Calculated properties

Formula & Space group & Case & Method & Remark & Enthalpy of formation [eV per atom] \\
\hline
orthorhombic K2CuNbS4 & #70 & - & r2SCAN+D3 & - & -1.23 \\
VMo2Cr & R-3m & - & r²SCAN & - & 0.01 \\
orthorhombic Au3Sn2 & #43 & - & r²SCAN & - & -0.04 \\
spinel MgV2O4 & #227 & - & r²SCAN & - & -2.76 \\
RhSn2 & I4/mcm & - & MS2 & - & -0.44 \\
In2TeO6 & Pbcn & no spin & r²SCAN & - & -1.55 \\
orthorhombic BaNiSb2 & #63 & - & r2SCAN+rVV10 & - & -0.74 \\
hexagonal Nb4AuZnC2 & #187 & - & vdW-DF3-opt2 & doubtful: it includes the strain energy of another functional's geometry & -0.45 \\